Calculated properties

At the r²SCAN, harmonic level, tetragonal In2AgSc (P4/mmm, No. 123) shows a r2SCAN ratio of the top to the bottom of the first phonon gap (1 if gapless) of 1.23, a r2SCAN zero-point vibrational energy of 21.5 meV/atom and a vibrational entropy S_vib at 298 K (r2SCAN) of 170.0 J/(mol K).
As measured, TiSi2 (Fddd) has a standard entropy of 61.1 J/(mol K) (orthorhombic, 298 K). At the r²SCAN, harmonic level, C54 TiSi2 (Fddd) shows a r2SCAN ratio of the top to the bottom of the first phonon gap (1 if gapless) of 1, a r2SCAN zero-point vibrational energy of 52.3 meV/atom and a vibrational entropy S_vib at 298 K (r2SCAN) of 61.2 J/(mol K).